At the GAM level, P substituting for S (next to 2 Cr and 1 Sb) in CrSbS3 in Pnma (1 in 24) shows a total magnetization of the cell of 23 Bohr magnetons and a max. atomic spin moment ms of 3.206 Bohr magnetons.

At the PBEsol level, the Pt_Co defect in MgZrIrCo in F-43m, #216 (1 out of 8) (remark: doubtful) shows a total magnetization of the cell of 0.320 Bohr magnetons.

At the r2SCAN+D3(BJ) level, a neutral In vacancy in zinc-blende InP in F-43m (32-atom cell) (remark: doubtful: the moment doesn't fit the electron count, so bands are partly filled on this k-mesh) shows a total magnetization of the cell of 1.905 Bohr magnetons and a max. atomic spin moment ms of 0.238 Bohr magnetons.

According to PBEsol, Fe substituting for Pd in PdIn in Pm-3m (1 in 16) (remark: doubtful) has a total magnetization of the cell of 1.731 Bohr magnetons.

At the r²SCAN level, the Bi_Si defect in Ca2GeSiN4 in I-4, #82 (1 out of 4) shows a total magnetization of the cell of 1 Bohr magnetons and a max. atomic spin moment ms of 0.164 Bohr magnetons.

According to MGGAC, W substituting for Se (site 1 of 2) in gamma-GaSe in R3m (1 in 14) has a total magnetization of the cell of 1.993 Bohr magnetons and a max. atomic spin moment ms of 1.637 Bohr magnetons.

According to v2-sregTM, the V_Sr⁰ defect (site 3 of 3) in Sr3CaFe4O12 in Amm2, #38 (40-atom simulation cell) (remark: doubtful) has a total magnetization of the cell of 28.46 Bohr magnetons.

According to r²SCAN, the Ge_Ga defect (site 1 of 2) in Sc3GaO6 in R-3, #148 (1 out of 4) (remark: doubtful) has a total magnetization of the cell of 0.464 Bohr magnetons and a max. atomic spin moment ms of 0.027 Bohr magnetons.

At the r2SCAN+D4 level, the S_I defect (2-fold site) in PoI4 in P-1, #2 (1 out of 24) shows a total magnetization of the cell of 1 Bohr magnetons and a max. atomic spin moment ms of 0.484 Bohr magnetons.

According to PBEsol, the I_Te defect (3-fold site) in RuFeTe4 in P2/m, #10 (1 out of 16) has a total magnetization of the cell of 0.996 Bohr magnetons and a max. atomic spin moment ms of 0.263 Bohr magnetons.

At the PBEsol level, a neutral In interstitial in In2Ga2BAs5 in Cm (50-atom cell) (remark: doubtful) shows a total magnetization of the cell of 0.322 Bohr magnetons and a max. atomic spin moment ms of 0.016 Bohr magnetons.

According to PBEsol+D3, Cu substituting for Mg in MgZn2Se3 in I-4m2 (20% Cu) (remark: doubtful: the moment doesn't fit the electron count, so bands are partly filled on this k-mesh) has a total magnetization of the cell of 0.741 Bohr magnetons and a max. atomic spin moment ms of 0.211 Bohr magnetons.

According to PBEsol, the Ti_Sb defect in SbFeO2F2 in C2/c, #15 (1 out of 6) (remark: doubtful) has a total magnetization of the cell of 0.017 Bohr magnetons and a max. atomic spin moment ms of 3.818 Bohr magnetons.

According to HSE06, the Zn_In defect in Ba2InReO6 in Fm-3m, #225 (1 out of 4) has a total magnetization of the cell of 7 Bohr magnetons and a max. atomic spin moment ms of 1.586 Bohr magnetons.

At the rVV10 level, the Ta_As defect in β-As2Te3 (1 out of 14) (remark: doubtful: the moment doesn't fit the electron count, so bands are partly filled on this k-mesh) shows a total magnetization of the cell of 1.665 Bohr magnetons and a max. atomic spin moment ms of 0.578 Bohr magnetons.

According to WC, the Bi_Ti defect (site 3 of 3) in Ti3SiO8 in Pm, #6 (1 out of 6) has a total magnetization of the cell of 1 Bohr magnetons and a max. atomic spin moment ms of 0.174 Bohr magnetons.